Crystal	Space group	Case	Functional	Remark	Electronic specific heat coefficient [mJ/(mol K²)]	expt.
In₂RhY	Cmcm, no. 63	-	PBEsol+DMFT	-	6.468	-
Rh₃Te₄	R3̄m, no. 166	-	PBEsol+DMFT	-	14.714	-
CuCo₇	Fm3̄m, no. 225	-	PBEsol+DMFT	-	192.40	-
FeSi	Pm-3m	(110) surface, 5.8 Å film	PBEsol+DMFT	-	6.172	-
Sc3CoCu2Al3	P-62m	-	PBEsol+DMFT	-	23.535	-
Cd4Cu2S5O	C2/m	at 7.5 GPa	PBEsol+DMFT	-	2.52	-
C15 Fe₂Zr	-	at the lattice parameters of NpFe₂	PBEsol+DMFT	-	23.376	-
PdSrS₂O	Cmcm, no. 63	-	PBEsol+DMFT	-	8.440	-
Co₄IrZr	F4̄3m, no. 216	ε = +1.5% along [001], all other strain components zero	PBEsol+DMFT	-	97.26	-
Al₄Ni₂PtCo	P4mm, no. 99	(110) facet, 6.1 Å thick	PBEsol+DMFT	-	15.152	-
Ni₂Pt₇Cu₅W₂	I4̄2m, no. 121	-	PBEsol+DMFT	-	34.80	-
Al₅Pt₂Co	I4/mmm, no. 139	-	PBEsol+DMFT	-	8.192	-
MoCsTeO₆	P312, no. 149	-	PBEsol+DMFT	-	7.650	-
AlCoGe	P4/nmm, no. 129	-	PBEsol+DMFT	-	5.232	-
Ni₂CoCa₂	C2/m, no. 12	-	PBEsol+DMFT	not the ground state	34.455	-
cobalt monogermanide (CoGe)	P6/mmm, no. 191	-	PBEsol+DMFT	-	2.110	-
Nb4CP2N	P-3m1	-	PBEsol+DMFT	-	9.928	-
SRO (SrRuO3)	Imma, no. 74	-	PBEsol+DMFT	-	38.285	SrRuO3 (Pnma): Sommerfeld coefficient 33 mJ/(mol K²)
1T-niobium ditelluride (NbTe2)	-	-	PBEsol+DMFT	-	5.568	NbTe2 (C2/m): Sommerfeld coefficient 3 mJ/(mol K²)
Hf4NbN4	I4/m	at 20 GPa	PBEsol+DMFT	-	7.389	-
NbTa₂Te₄	Pm, no. 6	-	PBEsol+DMFT	-	9.653	-
MoSe3	P6322	-	PBEsol+DMFT	doubtful: the cell's symmetry or starting geometry may have kept it from a lower structure	5.340	-
Fe₂Ru₂V₃	R3̄m, no. 166	(0001) facet, 5.9 Å thick	PBEsol+DMFT	-	75.95	-
TiAu	-	(100) film, about 14 Å thick, with Ag for the outermost Au	PBEsol+DMFT	-	14.158	-
Ti2Ag3	P4/nmm	(100) surface, 5.0 Å film	PBEsol+DMFT	-	29.785	-
ZnFe₂Si	P4/mmm, no. 123	+4.5% [001] uniaxial strain	PBEsol+DMFT	-	27.704	-
MnRu5	P2/m	-	PBEsol+DMFT	-	37.242	-
β-diniobium nitride (Nb2N)	-	-	PBEsol+DMFT	-	3.033	-
CuPdHf₂	P4/mmm, no. 123	(110) facet, 9.2 Å thick	PBEsol+DMFT	-	11.160	-
Ni₂Ge₂STe₃	R3m, no. 160	at the lattice parameters of Pb₂Ge₂STe₃	PBEsol+DMFT	-	12.984	-
InMn₂Ti	P4/mmm, no. 123	-	PBEsol+DMFT	-	104.68	-
NiLaGeN	P4/nmm, no. 129	-	PBEsol+DMFT	-	5.076	-